Formula	Space group	System	Method	Remark	Highest power factor over relaxation time (300 K) [×10¹⁰ W/(m K² s)]	Highest power factor over relaxation time (600 K) [×10¹⁰ W/(m K² s)]	Highest power factor over relaxation time (900 K) [×10¹⁰ W/(m K² s)]
BiSbF<sub>8</sub>	P2<sub>1</sub>/m	n-type carriers	HSE06+SOC	-	4.2	11	18
TiPtSi	Pnma	n-type carriers	r2SCAN+SOC	The undoped crystal's own electrons and holes change the coefficient by 10 μV/K or more up to 10²⁰ per cm³ at 300 K, up to 10²¹ at 600 K and up to 10²¹ at 900 K, and the second set's often at heavier doping and lower temperature too. Those values, of which some even have their sign reversed, hang on the overlap, and on giving electrons and holes the same relaxation time. HSE06 gives these bands no gap	4.7	7.9	5.2
Ba<sub>2</sub>ZnSb<sub>2</sub>	Ibam	holes	HSE06+SOC	-	6.0	18	32
CoPdP	P4/nmm	n-type carriers	HSE06+SOC	-	1.7	8.2	15